With r2SCAN+rVV10, we obtain for Ga substituting for Mg in MgO2 (Pa-3) (1 in 16) a net spin magnetisation per cell of 1 μB and a largest on-site spin moment of 0.067 μB.
Calculations on N substituting for O (2-fold site) in CaGa2As2O7 (R32) (1 in 21) with r2SCAN+rVV10 yield a net spin magnetisation per cell of 1 μB and a largest on-site spin moment of 0.683 μB.
With r2SCAN+D3(BJ), we obtain for the point defect Naᵢ (q = 0) in KNaTeBr₆ (P312, No. 149) (27-atom cell) a net spin magnetisation per cell of 1 μB and a largest on-site spin moment of 0.148 μB.
With DFT-LDA, we obtain for the point defect Cd_Tl (site 2 of 2) in LaScTl₂Se₄ (P2/m, No. 10) (1 in 8) (remark: doubtful) a net spin magnetisation per cell of 0.279 μB and a largest on-site spin moment of 0.119 μB.